Simulation summary

Calculations on Rh2TaB4 (space group Immm) (using the TaCo2B4 cell parameters) with PBEsol+DMFT yield a Sommerfeld coefficient γ of 3.290 mJ/(mol K²). Calculations on AgRuCa4 (space group C2/c) with r2SCAN yield a convex hull distance ΔE_hull of 73 meV atom⁻¹, an E_coh of 2.96 eV/atom, a Fermi-level density of states of 0.57 per eV per atom, a Sommerfeld constant without mass enhancement of 8.10 mJ/(mol K²) and a crystallographic density Dx of 3.50 g/cc.